DFT-r2SCAN predicts that Ba3Sr2Pd in Immm has a d ln μ/d ln V of the magnetic moment μ of 1.81 and a modulus of hydrostatic compression of 12.2 GPa.
DFT-r2SCAN gives tetragonal BiSc$_3$ in I4/mmm, No. 139 a d ln μ/d ln V of the magnetic moment μ of 0.34 and a modulus of hydrostatic compression of 63.9 GPa.
DFT-r2SCAN predicts that orthorhombic CuMnSe$_4$Sn in Imma, No. 74 has a d ln μ/d ln V of the magnetic moment μ of 0.53 and a modulus of hydrostatic compression of 67.2 GPa.
r2SCAN+U gives rhombohedral Ni$_2$O$_6$WZn in R3, No. 146 a d ln μ/d ln V of the magnetic moment μ of 0.06 and a modulus of hydrostatic compression of 120 GPa.
DFT-r2SCAN gives rhombohedral CaZn$_9$Zr$_2$ in R-3m, No. 166 a d ln μ/d ln V of the magnetic moment μ of 0.73 and a modulus of hydrostatic compression of 92.4 GPa.
DFT-r2SCAN predicts that BaPd6O12 in C2/m has a d ln μ/d ln V of the magnetic moment μ of 0.41 and a modulus of hydrostatic compression of 129 GPa.
DFT-r2SCAN gives tetragonal Al$_3$CoNi$_{12}$ in P4/mmm, No. 123 a d ln μ/d ln V of the magnetic moment μ of 0.77 and a modulus of hydrostatic compression of 205 GPa.
DFT-r2SCAN gives orthorhombic HfMnP in Pnma, No. 62 a d ln μ/d ln V of the magnetic moment μ of 1.67 and a modulus of hydrostatic compression of 176 GPa.